Calculated properties

According to PBEsol, cubic double perovskite barium zinc tungstate has a lowest q = 0 optical phonon frequency ν_opt (minus sign if imaginary) of 102.0 cm^-1, an orientation-averaged phonon thermal conductivity at 300 K of 4.018 W/(m K) and a κ_l,avg (300 K, no isotope scattering) of 4.040 W/(m K).
According to r2SCAN, K2V2Br5F (P21) has an atomic volume of 28.4 Å³ per atom.